First-principles data

## Na2CuMnO4 (space group P2/m)
r2SCAN+U results
NN Cu–O separation: 1.85 Å
NN Mn–O separation: 1.91 Å
NN Na–O separation: 2.32 Å

## YRhIn2 (space group Cmcm), +1.6% biaxial strain in the (100) plane, other dimensions held
v2-sregTM results
electronic density of states near the Fermi level (within about 0.2 eV): 0.575 states/eV per atom

## hafnon (hafnium orthosilicate), complex of a vacant O site and a substitutional Ti impurity at the Hf site
PBE0 results
ε(2+/+) − Ev: 3.34 eV
ε(+/0) − Ev: 4.16 eV
ε(0/-) − Ev: 4.30 eV
ε(-/2-) − Ev: 6.13 eV

## Ba4GdSbO8 (space group Cmmm)
HSE06 hybrid DFT results
computed smallest direct band-gap energy Eg,dir: 4.70 eV
computed Eg^SOC: 4.47 eV

## Mg4Nb2O9 (space group P-3c1), (10-10) surface, ending in Mg2O2 over O, from the bulk band edges
HSE06 hybrid DFT results
conduction band minimum below the vacuum level: 1.74 eV

## C8H10O3 (space group P21)
r2SCAN+rVV10 shifted to the HSE06 gap results
n(0): 1.77
high-frequency dielectric constant ε∞: 3.13
n(589 nm): 1.84
birefringence in the long-wavelength limit: 0.524
optical anisotropy Δn (589 nm): 0.651
photon energy at which the direct absorption coefficient reaches 1 μm⁻¹: 3.93 eV

## AgGeSbO5 (space group C2/c), substitutional Al impurity at the Ge site
r2SCAN with HSE06 band edges results
remark: further charges may be stable
zero-phonon line (ZPL) for electron capture at q = 0: 0.99 eV
Franck–Condon shift for electron capture at charge 0: 0.75 eV
average phonon energy for electron capture in charge state 0: 58 meV
Huang–Rhys factor (lower bound) for electron capture in the 0 charge state: 13.1
classical electron capture barrier ΔEb (initial charge 0): 0.02 eV

## HfCoC (space group P-62m)
r2SCAN meta-GGA results
average Bader volume of Hf: 11.3 Å^3
average Bader volume of Co: 10.9 Å^3
average Bader volume of C: 11.1 Å^3

## K2BaO2 (space group P-3m1)
r2SCAN+rVV10 results
NN K–O separation: 2.60 Å
NN Ba–O separation: 2.81 Å

## Sr2Pt4In3Ge (space group P-4m2)
r2SCAN meta-GGA results
average Bader volume of Sr: 19.2 Å^3
average Bader volume of Pt: 27.5 Å^3
average Bader volume of In: 19.4 Å^3
average Bader volume of Ge: 19.6 Å^3

## C5H5FIN (space group P21/m), at 3 GPa
HSE06+D3 results
remark: doubtful
direction-averaged hole mass mh (harmonic mean): 1.441 m_e

## R-3m CaCN2(01-12)/C2/c Lu2SiO5(20-1)
r2SCAN+rVV10 results
interface separation energy: 1.33 J/m2
shortest nearest-neighbour distance across the interface: 2.19 Å
interface dipole potential: -0.61 eV

## SrV2O6 (space group P-31m), holes
HSE06 + spin-orbit coupling results
Seebeck coefficient (1e+18 cm⁻³ doping, 300 K): 639 uV/K
Seebeck coefficient (1e+19 cm⁻³ doping, 300 K): 445 uV/K
Seebeck coefficient (1e+20 cm⁻³ doping, 300 K): 276 uV/K
Seebeck coefficient (1e+21 cm⁻³ doping, 300 K): 148 uV/K

## YFeGe2 (space group P21/m)
r2SCAN meta-GGA results
NN Fe–Ge separation: 2.30 Å
NN Y–Ge separation: 3.05 Å

## CaGaIrO6 (space group P-31c)
r2SCAN meta-GGA results
rms atomic displacement of calcium per Cartesian direction at 298 K: 0.091 Å
rms atomic displacement of gallium per Cartesian direction at 298 K: 0.089 Å
rms atomic displacement of iridium per Cartesian direction at 298 K: 0.072 Å
rms atomic displacement of oxygen per Cartesian direction at 298 K: 0.093 Å

## Sr3AgSbO6 (space group R-3c), at 600 K
r2SCAN meta-GGA results
grain-interior phonon thermal conductivity parallel to a at 100 nm grain size: 1.1 W/(m K)
lattice thermal conductivity κL of an individual 100 nm crystallite along the b axis: 1.1 W/(m K)
grain-interior phonon thermal conductivity parallel to c at 100 nm grain size: 1.5 W/(m K)

## Pb2Mg(BO3)2 (space group C2/m)
r2SCAN meta-GGA results
electron occupation of the 2p subshell per oxygen atom: 5.0
band center ε_2p − E_VBM of occupied O states: -3.00 eV

## AlTe (space group R-3m)
r2SCAN+rVV10 results
atomic volume: 31.4 A^3/atom

## Ba3Ca2Ge2N6 (space group C2/c)
r2SCAN meta-GGA results
bulk/shear modulus ratio: 2.39
longitudinal wave speed cL: 4.77 km s⁻¹
shear sound velocity: 2.47 km s⁻¹
vm: 2.77 km s⁻¹
TD: 313 K
minimal lattice thermal conductivity (k_min): 0.78 W/(m K)

## MgRh2Si (space group Fm-3m)
DFT-LDA results
electronic density of states near the Fermi level (within about 0.2 eV): 0.341 states/eV per atom
average Fermi velocity: 4.449 10⁵ m/s

## film of I4/mmm HfH2(101) on I41/amd HfSiO4(100)
r2SCAN+rVV10 with HSE06 band edges results
remark: this method failed a lab check: a barrier's change between two metals on one substrate
barrier height ΦBn: 2.03 eV
barrier height ΦBp: 5.26 eV

## Ca3Zn2Al7 (space group R-3m)
r2SCAN meta-GGA results
atomic volume: 19.8 A^3/atom

## Ag2ZnPbTe4 (space group I-42m), at 4 GPa
HSE06 hybrid DFT results
computed energy gap: 0.00 eV

## La2CrO5 (space group Pnma)
r2SCAN+U results
volume dependence of the magnetic moment, ∂ln m/∂ln V: 0.26
bulk modulus −V(∂P/∂V): 114 GPa